Within CHGNet 0.3.0 (machine-learned potential), monoclinic Al4Cu4NiCo (No. 8) (external pressure of 1.5 GPa) is found to have a volume of 13.1 Å³/atom.

Within r²SCAN+rVV10, indium(110)/manganese telluride (10-10) (remark: this method failed a lab check: work of separation) is found to have a work of separation of 0.662 J/m².

cubic UAlSr2O6 (No. 225) was studied in HSE, where its calculated least direct gap equals 4.23 eV.

Li2AgSb(110)/indium phosphide (110) was studied in r²SCAN+rVV10, where its work of separation equals 0.806 J/m², its shortest distance across equals 2.45 Å and its interface dipole equals -0.473 eV.

tetragonal Sr2BaGeO (No. 123) was studied in r²SCAN+rVV10, where its sunlight absorbed by an opaque piece equals 63 %, its daylight through a 10 nm film equals 39 %, its width of hyperbolic range equals 0.00 eV and its mean interband ε2 from 800 to 2500 nm equals 9.2.

Within r²SCAN, tetragonal Al4Ga3MgBa2 (No. 115) is found to have a field gradient Vzz (Ba) of 4.74 ×10²¹ V/m², a field gradient's asymmetry (Ba) of 0.87, a quadrupole coupling size (Ba) of 27.0 MHz, a highest NQR line (Ba) of 15.1 MHz, a field gradient Vzz (Mg) of -1.78 ×10²¹ V/m² and a field gradient's asymmetry (Mg) of 0.00.

Holes in PdSi3P2 (P1) was studied in r²SCAN + spin-orbit coupling (remark: The undoped crystal's own electrons and holes change the coefficient by 10 μV/K or more up to 10¹⁸ per cm³ at 300 K, up to 10¹⁹ at 600 K and up to 10²⁰ at 900 K, and the second set's often at heavier doping and lower temperature too. Those values, of which some even have their sign reversed, hang on the gap, and on giving electrons and holes the same relaxation time. r2SCAN usually makes a gap too narrow. HSE06 gives these bands a gap of 0.35 eV), where its Seebeck coefficient at 900 K (doping 1e+18 per cm³) equals -22 μV/K, its Seebeck coefficient at 900 K (doping 1e+19 per cm³) equals 12 μV/K, its Seebeck coefficient at 900 K (doping 1e+20 per cm³) equals 190 μV/K and its Seebeck coefficient at 900 K (doping 1e+21 per cm³) equals 113 μV/K.

orthorhombic SnTiAg2S4 (No. 31) was studied in r²SCAN shifted to the HSE06 gap, where its refractive index at 589 nm (along a) equals 4.18, its refractive index at 589 nm (along b) equals 3.48 and its refractive index at 589 nm (along c) equals 3.47.

LiTlMg2Cl6 (C2/c) was studied in r²SCAN+rVV10, where its electrons per atom (filled shells, Tl 6s) equals 2.0, its band centre from the valence band top (filled shells, Tl 6s) equals -2.80 eV, its electrons per atom (filled shells, Tl 6p) equals 0.8, its electrons per atom (filled shells, Cl 3p) equals 5.7 and its band centre from the valence band top (filled shells, Cl 3p) equals -2.16 eV.

monoclinic RbHS2O7 (No. 14) was studied in r²SCAN, where its bulk over shear modulus equals 1.99, its longitudinal sound speed equals 2.94 km/s, its transverse sound speed equals 1.61 km/s, its mean sound speed equals 1.80 km/s, its Debye temperature equals 217 K and its minimum lattice thermal conductivity equals 0.57 W/(m K).

Within r²SCAN, hexagonal Sn4Pd6La (No. 187) is found to have a shear modulus of 24 GPa and a Young's modulus of 67 GPa.

Within r²SCAN+rVV10 with HSE06 band edges, antimonene monolayer/platinum(110) (remark: the sheet didn't stay whole; this method failed a lab check: a barrier's change between two contacts, against spectra) is found to have an electron barrier of 0.823 eV and a hole barrier of 0.646 eV.